r2SCAN+rVV10 run on KAg2HfCl8 [P-1] finished: states at Fermi level with spin-orbit coupling = 0.14 per eV per atom